Simulation summary

## B2SeS2 (I41md)
r²SCAN results
energy above hull: 59 meV/atom
cohesive energy: 4.51 eV/atom
density: 3.44 g/cm³

## Na2LiGaP2 (Ibam)
r²SCAN shifted to the HSE06 gap results
refractive index at long wavelengths: 2.65
electronic permittivity: 7.02
refractive index at 589 nm: 2.95
birefringence at long wavelengths: 0.182
birefringence at 589 nm: 0.251
onset of direct absorption at 1 per μm: 2.63 eV

## Cd$_{2}$HgS$_{3}$ (Cc, No. 9), $\mathrm{V_{Hg}}$ center
r²SCAN+rVV10 with HSE06 band edges results
remark: further charges may be stable
transition level above valence band (+2/0): 0.53 eV
transition level below conduction band (+2/0): 0.99 eV
transition level above valence band (0/-1): 0.64 eV
transition level below conduction band (0/-1): 0.88 eV
transition level above valence band (-1/-2): 0.69 eV
transition level below conduction band (-1/-2): 0.83 eV

## Mn$_{2}$NaKF$_{6}$ (Cm, No. 8)
r²SCAN+U results
distance to the next valence band of its spin: 0.01 eV

## HgMgSi$_{2}$P$_{4}$ (I$\bar{4}$, No. 82), $\mathrm{Hg_{Mg}}$ center, at the defect's most favorable μ limit
r²SCAN with HSE06 band edges results
formation energy with Fermi level in mid gap: 0.05 eV

## WZnSiN$_{4}$ (Pna2$_{1}$, No. 33)
r²SCAN results
energy of formation: -0.62 eV per atom

## Nb$_{2}$Ta$_{2}$BaO$_{6}$ (P4/mmm, No. 123)
r²SCAN results
volume: 13.0 Å³ per atom

## Sr$_{4}$LaO$_{10}$B$_{3}$ (Cm, No. 8)
r²SCAN results
shear modulus: 33 GPa
Young's modulus: 87 GPa

## YBa$_{2}$Sb$_{2}$ (Ibam, No. 72), recoil-free γ-ray resonance absorption by antimony-121
r²SCAN+rVV10 results
isomer shift against InSb (Sb): 1.26 mm/s
quadrupole coupling (Sb): -3.00 mm/s
field gradient Vzz (Sb): 6.85 ×10²¹ V/m²
field gradient's asymmetry (Sb): 0.35

## GaZn$_{2}$Sc (P4/mmm, No. 123)
GGA-PBEsol results
density of states within about 0.4 eV of the Fermi level: 0.546 states/eV per atom
shear modulus (Hill average): 50.69 GPa
Young's modulus (Hill average): 127.8 GPa
elastic constant C11: 132.9 GPa
elastic constant C12: 79.27 GPa
elastic constant C13: 60.27 GPa

## PdNiF$_{6}$ (R$\bar{3}$, No. 148), at T = 300 K
r²SCAN+U results
cubic forces at classical thermal displacements percent of harmonic: 17
four phonon percent of heat carrying phonons scattering: 7
tunnelling percent of conductivity: 2

## AgRbCsSb (Ama2, No. 40), (001) in-plane biaxial strain of +1.5%
TASK results
calculated smallest direct gap: 2.225 eV

## rock salt SrO, r2SCAN-optimized structure
QSGW with the vertex results
calculated least direct gap: 6.63 eV
observed: smallest direct gap = 5.79 eV (NaCl structure, 2 K, at X)

## Ta$_{3}$VP$_{6}$O$_{24}$ (P1, No. 1)
r²SCAN+U results
field gradient Vzz (V): 8.11 ×10²¹ V/m²
field gradient's asymmetry (V): 0.06
quadrupole coupling size (V): 10.2 MHz
highest NQR line (V): 2.19 MHz

## Ti$_{69}$Al$_{25}$B$_{6}$ metallic glass
r²SCAN results
remark: a learned potential made the glass; some cells are partly ordered
density: 4.13 g/cm³

## amorphous Hf70Nb30 oxide
r²SCAN+rVV10 results
remark: a learned potential made the glass
electronic dielectric constant: 4.58
static dielectric constant: 22.1

## C13H12BrN3O4 (Cc)
r²SCAN+rVV10 shifted to the HSE06 gap results
refractive index at long wavelengths: 1.78
electronic permittivity: 3.18
refractive index at 589 nm: 1.84
birefringence at long wavelengths: 0.279
birefringence at 589 nm: 0.349
Abbe number: 16

## C12H24Br2FeN24O6 (P-1), (1-10) surface, ending in H (out of 3 H) over BrO, 2 H (out of 3 H) and H, from the bulk band edges
r²SCAN+rVV10 results
surface ionization energy: 4.98 eV

## C$_{4}$H$_{7}$NO$_{5}$ (P2$_{1}$2$_{1}$2$_{1}$, No. 19)
r²SCAN+rVV10 results
electrons per atom (filled shells, N 2p): 4.1
band centre from the valence band top (filled shells, N 2p): -5.37 eV

## Ca3BN3 (P4/mmm)
HSE results
calculated band gap: 1.35 eV

## InPd$_{4}$Sr$_{2}$Ge$_{3}$ (P$\bar{4}$m2, No. 115)
r²SCAN results
permittivity at 633 nm (ε1): -13
permittivity at 633 nm (ε2): 12

## Bi4Cu4S9 (Pnma), S vacancy, site 4c at 0.19 0.25 0.25, in the growth that favours it most
r²SCAN with HSE06 band edges results
remark: further charges may be stable
formation energy with Fermi level in mid gap: 0.61 eV

## In$_{3}$GaAs$_{3}$Bi (P4/mmm, No. 123)
r²SCAN results
density of states within about 0.2 eV of the Fermi level: 0.506 states/eV per atom

## BeCdTe$_{2}$(010) slab (Pna2$_{1}$, No. 33)
r²SCAN+rVV10 results
surface energy: 0.41 J/m²